First-principles data

orthorhombic FHoO4S in No. 62 by r2SCAN -> cell volume (Z = 4) 361.5 Å³
tetragonal MgHf2Ir3 intermetallic in No. 123 by r2SCAN+D3(BJ)-ATM -> unit-cell volume (6 atoms) 99.14 Å³
hexagonal lanthanum heptatantalate (LaTa7O19) in No. 188 by HSE06 -> unit cell volume (Z = 2) 672.8 Å³
tetragonal IrPdIn2 intermetallic in No. 123 by r2SCAN -> unit cell volume 68.36 Å³, number of atoms in the cell 4
Heusler AlCo2V by r2SCAN -> volume of the unit cell 187.2 Å³, number of atoms in the cell 16, volume per atom 11.70 Å³
trigonal strontium molybdenum fluoride (SrMoF6) in No. 149 by BEEF-vdW -> cell volume V (8 atoms) 141.5 Å³, volume per atom 17.69 Å³
orthorhombic indium arsenate (InAsO4) in No. 20 by SevenNet-l3i5+D3(BJ) (machine-learned potential) -> cell volume V (Z = 4) 364.3 Å³, volume per atom 15.18 Å³
trigonal zirconium tantalum carbide (Zr2TaC3) in No. 164 by HSE06 -> conventional cell volume 73.10 Å³, number of formula units Z 1, volume per atom 12.18 Å³
Ba4HO in Imma by r2SCAN -> unit cell volume (24 atoms) 872.2 Å³
orthorhombic sodium scandium tin oxide (NaScSnO4) in No. 26 by r2SCAN+rVV10 -> volume of the unit cell 329.6 Å³, number of atoms in the cell 28
NiFe2TcO6 in R3 by r2SCAN+U -> unit-cell volume (hexagonal axes) 309.6 Å³, number of atoms in the cell 30
rhombohedral Pd5Sn intermetallic in No. 155 by HSE06 -> volume of the conventional unit cell (hexagonal axes) 281.1 Å³, number of atoms in the cell 18, volume per atom 15.62 Å³
monoclinic tin platinum oxide (SnPt2O6) in No. 12 by r2SCAN+D3(BJ)-ATM -> unit cell volume 220.3 Å³, number of atoms in the cell 18
tetragonal C5Si2Sn in No. 82 by rev-vdW-DF2 -> volume of the unit cell 166.6 Å³, number of formula units Z 2
monoclinic magnesium cadmium rhodium germanide (MgCd3Rh4Ge2) in No. 8 by PBEsol -> cell volume V 341.5 Å³, number of formula units Z 2
CuAu-ordered GaAlAs2 in P-4m2 by optB88-vdW -> unit cell volume 95.30 Å³, number of formula units Z 1, volume per atom 23.83 Å³
hexagonal LaMg3Bi3 intermetallic in No. 176 by r2SCAN+rVV10 -> unit cell volume 523.2 Å³, number of formula units Z 2
Ni2Cu2Al in I4/mmm by SevenNet-l3i5 (machine-learned potential) (remark: doubtful: it relaxed to a cell whose proportions differ from the given one's by over 8%) -> cell volume (10 atoms) 116.5 Å³
Pd12Ag3Sn in P4/mmm by PBEsol -> cell volume V 242.6 Å³, number of atoms in the cell 16
trigonal sodium magnesium silver fluoride (NaMgAgF6) in No. 149 by LDA -> conventional cell volume 109.4 Å³, number of atoms in the cell 9
tetragonal ordered Hf0.5Zr0.5TiP in No. 107 by HSE06 -> unit cell volume (12 atoms) 193.4 Å³, volume per atom 16.12 Å³
trigonal strontium niobium vanadium oxide (Sr5Nb3VO15) in No. 156 by HSE06 -> unit cell volume 310.0 Å³, number of atoms in the cell 24, volume per atom 12.92 Å³
InN in F-43m by GFN1-xTB (tight binding) -> volume of the unit cell 139.3 Å³, number of formula units Z 4
orthorhombic lanthanum nickel germanide (LaNiGe3) in No. 42 by MACE-MPA-0 (machine-learned potential) -> cell volume 384.8 Å³, number of formula units Z 4, volume per atom 19.24 Å³